Calculated properties

## KH2PO4 (Fdd2)
HSE06 results
total spin moment: 0.00 μB/formula unit

## Rh2MnAl (P4/mmm)
optB88-vdW results
remark: other calculations of this phase find no net moment
magnetic moment: 4.02 μB per formula unit

## CH2Cl2·H2O (P21)
r2SCAN+D4 results
net moment: 0.00 μB per formula unit

## Cu3SnS4 (I-42m)
r2SCAN results
magnetic moment: 0.00 μB per formula unit

## D03-type V3Al
r2SCAN results
net magnetic moment: 0.00 μB/formula unit

## half-Heusler YPdBi (F-43m)
r2SCAN results
magnetic moment per formula unit: 0.00 μB

## Tl4HfTiO10 (P21/m)
HSE06 results
net moment per formula unit: 0.00 μB

## CuAlSeS (I212121)
r2SCAN results
net magnetic moment per formula unit: 0.00 μB